## Mn5Si3-type V$_5$Si$_3$
r2SCAN results
mean on-site force constant Φ$_{ii}$ of V: 207 N/m
mean on-site force constant Φ$_{ii}$ of Si: 225 N/m

## Ba$_5$Ru$_2$O$_{10}$ (C222$_1$)
r2SCAN results
mean on-site force constant Φ$_{ii}$ of Ba: 94 N/m
mean on-site force constant Φ$_{ii}$ of Ru: 556 N/m
mean on-site force constant Φ$_{ii}$ of O: 155 N/m

## 2H-MoTe$_2$
r2SCAN+rVV10 results
mean on-site force constant Φ$_{ii}$ of Mo: 270 N/m
mean on-site force constant Φ$_{ii}$ of Te: 161 N/m

## ZnCO$_3$ (Pnma)
r2SCAN results
mean on-site force constant Φ$_{ii}$ of Zn: 124 N/m
mean on-site force constant Φ$_{ii}$ of C: 889 N/m
mean on-site force constant Φ$_{ii}$ of O: 399 N/m

## Hg$_2$Zn$_2$OF$_6$ (Fd$\bar{3}$m)
r2SCAN results
mean on-site force constant Φ$_{ii}$ of Hg: 117 N/m
mean on-site force constant Φ$_{ii}$ of Zn: 194 N/m
mean on-site force constant Φ$_{ii}$ of O: 124 N/m
mean on-site force constant Φ$_{ii}$ of F: 101 N/m

## BaCuTe$_2$O$_7$ (Ama2)
r2SCAN results
mean on-site force constant Φ$_{ii}$ of Ba: 88 N/m
mean on-site force constant Φ$_{ii}$ of Cu: 210 N/m
mean on-site force constant Φ$_{ii}$ of Te: 553 N/m
mean on-site force constant Φ$_{ii}$ of O: 211 N/m

## Ca(H$_2$SO$_4$)$_2$(HSO$_4$)$_2$ (P$\bar{1}$)
r2SCAN+rVV10 results
mean on-site force constant Φ$_{ii}$ of Ca: 146 N/m
mean on-site force constant Φ$_{ii}$ of H: 206 N/m
mean on-site force constant Φ$_{ii}$ of S: 1296 N/m
mean on-site force constant Φ$_{ii}$ of O: 431 N/m

## Na5GeP3 (P21/c)
r2SCAN results
mean on-site force constant Φ$_{ii}$ of Na: 35 N/m
mean on-site force constant Φ$_{ii}$ of Ge: 174 N/m
mean on-site force constant Φ$_{ii}$ of P: 101 N/m

## AgCuGa2Se4 (I-4)
r2SCAN results
mean on-site force constant Φ$_{ii}$ of Ag: 57 N/m
mean on-site force constant Φ$_{ii}$ of Cu: 54 N/m
mean on-site force constant Φ$_{ii}$ of Ga: 146 N/m
mean on-site force constant Φ$_{ii}$ of Se: 137 N/m

## YWN3 (Pm)
r2SCAN results
mean on-site force constant Φ$_{ii}$ of Y: 226 N/m
mean on-site force constant Φ$_{ii}$ of W: 632 N/m
mean on-site force constant Φ$_{ii}$ of N: 276 N/m

## RbCuMnTe$_2$ (I$\bar{4}$m2)
r2SCAN+rVV10 results
mean on-site force constant Φ$_{ii}$ of Rb: 25 N/m
mean on-site force constant Φ$_{ii}$ of Cu: 35 N/m
mean on-site force constant Φ$_{ii}$ of Mn: 94 N/m
mean on-site force constant Φ$_{ii}$ of Te: 97 N/m

## alpha-V2O5 (Pmmn)
r2SCAN+rVV10 results
mean on-site force constant Φ$_{ii}$ of V: 622 N/m
mean on-site force constant Φ$_{ii}$ of O: 269 N/m

## GeSiSe$_3$ (C2/m)
r2SCAN+rVV10 results
mean on-site force constant Φ$_{ii}$ of Ge: 97 N/m
mean on-site force constant Φ$_{ii}$ of Si: 230 N/m
mean on-site force constant Φ$_{ii}$ of Se: 128 N/m

## YSb$_3$O$_9$ (P2$_1$/m)
r2SCAN results
mean on-site force constant Φ$_{ii}$ of Y: 216 N/m
mean on-site force constant Φ$_{ii}$ of Sb: 576 N/m
mean on-site force constant Φ$_{ii}$ of O: 243 N/m

## RaPbSi$_2$O$_6$ (Cmcm)
r2SCAN results
mean on-site force constant Φ$_{ii}$ of Ra: 92 N/m
mean on-site force constant Φ$_{ii}$ of Pb: 146 N/m
mean on-site force constant Φ$_{ii}$ of Si: 742 N/m
mean on-site force constant Φ$_{ii}$ of O: 301 N/m

## CdAu2F8 (P4/mcc)
r2SCAN results
mean on-site force constant Φ$_{ii}$ of Cd: 138 N/m
mean on-site force constant Φ$_{ii}$ of Au: 568 N/m
mean on-site force constant Φ$_{ii}$ of F: 149 N/m